Simulation summary

According to DFT (r2SCAN), Al4Pd5Nb (P4/mmm, tetragonal) has a unit cell volume of 145.8 Å³ and a number of atoms in the cell of 10.

At the SevenNet-l3i5+D3(BJ) (machine-learned potential) level, Cu2YLaO4 (P-3m1, trigonal) shows a unit cell volume (8 atoms) of 133.7 Å³.

According to DFT (r2SCAN), GaZn2Rh4Ge (P4/mmm, tetragonal) has a unit cell volume of 106.8 Å³, a number of atoms in the cell of 8 and a volume per atom of 13.35 Å³.

At the DFT (r2SCAN) level, Al5Ru3Co3Ge (Cmm2, orthorhombic) shows a unit cell volume (24 atoms) of 296.7 Å³.

At the r2SCAN+rVV10 level, OsTcTiSb (P4/nmm, tetragonal) shows a unit cell volume (8 atoms) of 123.4 Å³ and a volume per atom of 15.43 Å³.

At the DFT (PBE) level, rock-salt ScSe shows a unit cell volume of 164.7 Å³ and a number of atoms in the cell of 8.

According to DFT (PBE), AlAgLa (I41md, tetragonal) has a unit cell volume (Z = 4) of 310.4 Å³.

At the r2SCAN+SOC level, PbHf2N (P63/mmc, hexagonal) shows a unit cell volume (Z = 2) of 137.2 Å³.

At the PET-MAD-S 1.6 (machine-learned potential) level, GaSb (P6/mmm) shows a unit cell volume of 48.26 Å³ and a number of atoms in the cell of 2.

According to MACE-MPA-0 (machine-learned potential), PbSiO4 (P2221, orthorhombic) has a unit cell volume (Z = 2) of 227.5 Å³.

According to DFT (r2SCAN), CaInAlS4 (I-4) has a unit cell volume (14 atoms) of 334.0 Å³.

At the DFT (r2SCAN) level, SnCuZr (P63/mmc, hexagonal) shows a unit cell volume (Z = 2) of 111.6 Å³ and a volume per atom of 18.60 Å³.

At the DFT (r2SCAN) level, Ir6V2B (Fm-3m, cubic) shows a unit cell volume of 484.2 Å³, a number of atoms in the cell of 36 and a volume per atom of 13.45 Å³.

At the EAM (force field) level, ordered W0.25Mo0.75 (Cmmm, orthorhombic) shows a unit cell volume of 125.8 Å³ and a number of atoms in the cell of 8.

At the DFT (LDA) level, Ga3P2As (P3m1) shows a unit cell volume of 124.8 Å³ and a number of formula units Z of 1.

At the HISS level, Mg4ZnSe5 (R3m) shows a unit cell volume (hexagonal axes) of 763.3 Å³ and a number of atoms in the cell of 30.

At the DFT (r2SCAN) level, Fe9N8 (R3m, rhombohedral) shows a unit cell volume (hexagonal axes, Z = 3) of 554.9 Å³ and a volume per atom of 10.88 Å³.

At the r2SCAN+rVV10 level, Mo6AcLiSe6S2 (P1, triclinic) shows a unit cell volume of 321.0 Å³ and a number of formula units Z of 1.

At the DFT (r2SCAN) level, Cu2PtY6 (Immm, orthorhombic) shows a unit cell volume of 892.8 Å³ and a number of atoms in the cell of 36.

At the PET-OMat-S (machine-learned potential) level, Ti2SiGe (Pmmm) shows a unit cell volume of 61.86 Å³ and a number of atoms in the cell of 4.

According to PBE+D3, ordered InP0.5As0.5 (Cm, monoclinic) has a unit cell volume of 440.5 Å³ and a number of atoms in the cell of 16.

At the MACE-MPA-0 (machine-learned potential) level, Al6WMo (C2/m, monoclinic) (remark: doubtful: it relaxed to a cell whose proportions differ from the given one's by over 8%) shows a unit cell volume of 230.8 Å³ and a number of formula units Z of 2.

According to DFT (r2SCAN), ordered Sc0.6In0.4N (C2/m, monoclinic) has a unit cell volume of 237.6 Å³ and a number of atoms in the cell of 20.

At the DFT (r2SCAN) level, Nb8TiLu7C16 (P-1, triclinic) shows a unit cell volume of 393.6 Å³ and a number of atoms in the cell of 32.

According to DFT (r2SCAN), ordered Sr0.5Ca0.5RhN (P-4m2, tetragonal) has a unit cell volume (6 atoms) of 103.6 Å³.

According to DFT (PBEsol), pyrite-type PdN2 has a unit cell volume of 114.0 Å³, a number of formula units Z of 4 and a volume per atom of 9.496 Å³.

According to vdW-DF-cx, Zn2PbBaO2S2 (P3m1, trigonal) has a unit cell volume (Z = 1) of 163.0 Å³ and a volume per atom of 20.38 Å³.

At the r2SCAN+rVV10 level, TcLaN3 (Pm-3m, cubic) shows a unit cell volume of 60.50 Å³ and a number of atoms in the cell of 5.

At the r2SCAN+D3(BJ) level, Zn2MgCl6 (C2/m, monoclinic) shows a unit cell volume of 384.8 Å³, a number of atoms in the cell of 18 and a volume per atom of 21.38 Å³.

At the PET-MAD-S 1.6 (machine-learned potential) level, Al2Ga4Sb5As (C222, orthorhombic) shows a unit cell volume (24 atoms) of 544.2 Å³.

According to DFT (PBEsol), D019 SnTi3 (P63/mmc, hexagonal) has a unit cell volume of 138.7 Å³, a number of formula units Z of 2 and a volume per atom of 17.34 Å³.

At the DFT (r2SCAN) level, Ru2TiO6 (P21212, orthorhombic) shows a unit cell volume (18 atoms) of 190.4 Å³ and a volume per atom of 10.58 Å³.